We ran r2SCAN+rVV10 on nevskite (BiSe) (P-3m1) (at 300 K) and found that its phonon frequency below which 50% of the heat is carried is 31 cm^-1 and its phonon frequency below which 90% of the heat is carried is 94 cm^-1.
We ran r2SCAN meta-GGA on monoclinic NiP2 (C2/c) (at 600 K) and found that its phonon frequency below which 50% of the heat is carried is 92 cm^-1 and its phonon frequency below which 90% of the heat is carried is 200 cm^-1.
When Li₄TaN₃ (Ibca, orthorhombic) (at 600 K) is calculated with r2SCAN meta-GGA, the phonon frequency below which 50% of the heat is carried is 63 cm^-1 and the phonon frequency below which 90% of the heat is carried is 328 cm^-1.
We ran r2SCAN+U on Fe₂TiO₄ (C2/c, monoclinic) (at 300 K) and found that its phonon frequency below which 50% of the heat is carried is 59 cm^-1 and its phonon frequency below which 90% of the heat is carried is 187 cm^-1.
When SrCaCdP2 (Cmc21) (at 300 K) is calculated with r2SCAN+rVV10, the phonon frequency below which 50% of the heat is carried is 44 cm^-1 and the phonon frequency below which 90% of the heat is carried is 119 cm^-1.
We ran r2SCAN meta-GGA on NdAl₃(BO₃)₄ (C2/c, monoclinic) (at 300 K) and found that its phonon frequency below which 50% of the heat is carried is 99 cm^-1 and its phonon frequency below which 90% of the heat is carried is 288 cm^-1.
When SrCuCrS₃ (P2₁/m, monoclinic) (at 300 K) is calculated with r2SCAN meta-GGA, the phonon frequency below which 50% of the heat is carried is 46 cm^-1 and the phonon frequency below which 90% of the heat is carried is 165 cm^-1.
We ran r2SCAN meta-GGA on HoOCl (P4/nmm, tetragonal) (at 300 K) and found that its phonon frequency below which 50% of the heat is carried is 84 cm^-1 and its phonon frequency below which 90% of the heat is carried is 440 cm^-1.
When SrGa₂Te₄ (Cccm, orthorhombic) (at 300 K) is calculated with r2SCAN+rVV10, the phonon frequency below which 50% of the heat is carried is 33 cm^-1 and the phonon frequency below which 90% of the heat is carried is 89 cm^-1.
We ran r2SCAN meta-GGA on spinel HgAl₂S₄ (at 600 K) and found that its phonon frequency below which 50% of the heat is carried is 61 cm^-1 and its phonon frequency below which 90% of the heat is carried is 233 cm^-1.
When MgSnAsP (Cc, monoclinic) (at 600 K) is calculated with r2SCAN+rVV10, the phonon frequency below which 50% of the heat is carried is 39 cm^-1 and the phonon frequency below which 90% of the heat is carried is 97 cm^-1.
When Ge2Se3 (R-3m) (at 600 K) is calculated with r2SCAN+rVV10, the phonon frequency below which 50% of the heat is carried is 52 cm^-1 and the phonon frequency below which 90% of the heat is carried is 113 cm^-1.